Simulation summary

CrN5Nb3V (R3m) | r2SCAN | volume of the unit cell (hexagonal axes) 304.1 Å³ | number of formula units Z 3
Cl4CoF2Sn (P-1) | PBEsol | volume of the unit cell (8 atoms) 160.9 Å³ | volume per atom 20.11 Å³